First-principles data

| Formula | Space group | Case | Theory | Remark | Result |
|---|---|---|---|---|---|
| PaCl5 | C2/c | (110) surface, ending in Cl over Cl and Cl, from the bulk band edges | HSE06 hybrid DFT | - | valence band maximum below the vacuum level 8.86 eV |
| Tb2Pt7In16 | Cmmm | - | r2SCAN meta-GGA | - | mean atomic volume 21.7 Å^3/atom |
| cubic Cu13Ge3S16W | P-43n | - | r2SCAN meta-GGA | - | G 35.2 GPa; Young's modulus of elasticity 92.1 GPa; Poisson ratio 0.31; D_calc 4.91 g/cc; incompressibility K 79.6 GPa; Ranganathan–Ostoja-Starzewski anisotropy index 0.61 |
| YIr2B2C | I4/mmm | (110) surface | r2SCAN meta-GGA | - | surface energy per unit area 1.88 J m⁻² |
| trigonal S2SnTl2 | P-3m1 | - | DFT (PBEsol) | - | net magnetic moment μ 0.00 μB per atom |
| monoclinic Ag4Ge2S5Te | Cm | - | r2SCAN meta-GGA | - | enthalpy of formation -0.26 eV atom⁻¹ |
| tetragonal InMnPtRh | I-4m2 | - | r2SCAN meta-GGA | - | electric field gradient Vzz at In -1.94 ×10²¹ V/m²; indium electric field gradient (EFG) asymmetry parameter 0.00; In quadrupolar coupling constant CQ (absolute value) 36.3 MHz; highest zero-field quadrupole resonance frequency of the In nuclei 6.05 MHz |
| orthorhombic LaRuY2 | Pnma | Ru-99 Moessbauer spectrometry | r2SCAN meta-GGA | - | Ru Mössbauer isomer shift with respect to ruthenium metal 0.09 mm/s; Mössbauer quadrupole coupling of ruthenium 0.92 mm/s; electric field gradient Vzz at Ru 11.8 ×10²¹ V/m²; ruthenium electric field gradient (EFG) asymmetry parameter 0.05 |
| tetragonal Ce2La2O5Se2 | I4/mmm | - | r2SCAN shifted to the HSE06 gap | - | ordinary-ray index of refraction at a wavelength of 589 nm 2.68; refractive index for 589 nm light polarised parallel to the c-axis 3.43 |
| cubic Al(111) on cubic Cs2ZrCl6(110), lattice match 2 | - | - | r2SCAN+rVV10 | - | shortest nearest-neighbour distance across the interface 2.95 angstrom; dipole potential step across the interface 0.241 eV |
| SrV2O4 | Pmmn | - | r2SCAN+U and HSE06 | has imaginary modes | electronic part of the relative permittivity (εel) 4.09; refractive index 2.02; optical anisotropy Δn 0.277; sub-bandgap reflectance 0.114; electronic dipole polarizability 10.9 Å³ per formula unit; max. polar LO freq. 681 1/cm |
| orthorhombic silver copper selenide | Pnma | - | HSE06 hybrid DFT | - | calculated minimum direct band gap 0.83 eV; calculated Eg^SOC 0.81 eV |